Calculated properties

| Formula | Space group | Method | Result |
|---|---|---|---|
| MoZr | P4/nmm | HSE03 | unit cell volume (Z = 2) 75.25 Å³ |
| FeSnSb | Fmmm | DFT (r2SCAN) | unit cell volume 480.5 Å³; number of formula units Z 8; volume per atom 20.02 Å³ |
| Ir2Mo5VZr4 | Amm2 | DFT (PBEsol) | unit cell volume (Z = 2) 411.5 Å³ |
| Sr2SiO6C | P21 | DFT (r2SCAN) | unit cell volume (20 atoms) 276.0 Å³ |